DFT results

Crystal  Space group  Theory  Remark  Result
orthorhombic PdAu₂  Immm  MS2  -  cell volume V (6 atoms) 96.42 Å³
wurtz-stannite Cu₂MgSiSe₄  -  HSE06 hybrid DFT  -  cell volume V 356.8 Å³; number of formula units Z 2
triclinic MgW₄O₁₂  P1  r²SCAN+U  -  cell volume V 207.1 Å³; number of formula units Z 1; volume per atom 12.18 Å³
monoclinic AlAs₃Te₆  Pm  HSEsol  -  cell volume V 275.5 Å³; number of atoms in the cell 10
hexagonal Co₂AlNi  P6̄m2  EAM (force field)  doubtful: it relaxed to a cell whose proportions differ from the given one's by over 8%  cell volume V (Z = 1) 48.64 Å³
tetragonal Mg₅Y  P4/mmm  MACE-MPA-0 (machine-learned potential)  -  cell volume V (6 atoms) 146.7 Å³
orthorhombic La₂Ni₂I  Cmmm  r2SCAN meta-GGA  -  cell volume V 259.0 Å³; number of formula units Z 2
orthorhombic TaAu  Pmma  PET-OMat-S (machine-learned potential)  -  cell volume V (Z = 2) 70.44 Å³
tetragonal CaGd₃Tb₄N₈  I4/mmm  r2SCAN meta-GGA  -  cell volume V (32 atoms) 483.2 Å³
tetragonal CsBF₄ (cesium tetrafluoroborate)  P4/nbm  r²SCAN0  -  cell volume V 211.6 Å³; number of atoms in the cell 12
tetragonal FeCo₂Pd  P4mm  DFT (PBE)  -  cell volume V (Z = 1) 49.48 Å³
tetragonal Sr₂CaN₂  I4/mmm  DFT (PBEsol)  -  cell volume V 215.6 Å³; number of formula units Z 2; volume per atom 21.56 Å³
tetragonal HgAl₂Te₄  P4̄2m  PET-MAD-S 1.6 (machine-learned potential)  -  cell volume V (7 atoms) 229.7 Å³; volume per atom 32.82 Å³
monoclinic In₈N₂As₄BiSb  Cm  r2SCAN meta-GGA  -  cell volume V (Z = 2) 857.7 Å³
monoclinic Ta₅Mn₂  C2/m  r²SCAN+rVV10  -  cell volume V (Z = 2) 220.4 Å³
monoclinic MoSSe  Cm  BEEF-vdW  -  cell volume V 251.4 Å³; number of atoms in the cell 12
Ge (germanium)  -  r2SCAN meta-GGA  -  cell volume V (8 atoms) 183.1 Å³
In6TeO12  R-3  r2SCAN meta-GGA  -  cell volume V (hexagonal axes, 57 atoms) 701.7 Å³
cubic titanium carbide  -  DFT (PBEsol)  -  cell volume V 79.13 Å³; number of formula units Z 4
hexagonal LuNi₃Al₂  P6/mmm  DFT (PBE)  -  cell volume V 87.36 Å³; number of formula units Z 1; volume per atom 14.56 Å³
TiPtPb  F-43m  r2SCAN meta-GGA  -  cell volume V 249.2 Å³; number of formula units Z 4; volume per atom 20.77 Å³
tetragonal HfZr₅N₈  I4̄  DFT (PBEsol)  -  cell volume V 433.9 Å³; number of formula units Z 2
rhombohedral TaW₆Mo  R3̄m  DFT (PBEsol)  -  cell volume V (hexagonal axes, 24 atoms) 380.3 Å³
rhombohedral AsSbSeTe₂  R3m  PET-OMat-S+D3(BJ) (machine-learned potential)  -  cell volume V (hexagonal axes, 30 atoms) 829.3 Å³
tetragonal LaMnZn₂  P4/mmm  r2SCAN meta-GGA  -  cell volume V (Z = 1) 78.86 Å³
tetragonal IrPtNi₃Al₅  P4mm  DFT (PBEsol)  -  cell volume V (Z = 1) 125.9 Å³; volume per atom 12.59 Å³
Mn2Co4AlGe  P4/mmm  DFT (PBEsol)  -  cell volume V 90.34 Å³; number of formula units Z 1
tetragonal CaZnGa₃  I4̄m2  r²SCAN+SOC  -  cell volume V (Z = 2) 190.5 Å³
orthorhombic Nb₂WMo₉  Immm  PET-OMAD-S (machine-learned potential)  -  cell volume V 376.4 Å³; number of formula units Z 2
tetragonal BaPbF₄  P4/mmm  DFT (PBEsol)  doubtful  cell volume V 108.6 Å³; number of formula units Z 1; volume per atom 18.10 Å³
trigonal Ca₂Al₂Se₅  P3̄m1  r²SCAN+rVV10  -  cell volume V 231.7 Å³; number of formula units Z 1
monoclinic Cu₂CdSiTeS₃  Cm  HSE06 hybrid DFT  -  cell volume V (Z = 2) 343.0 Å³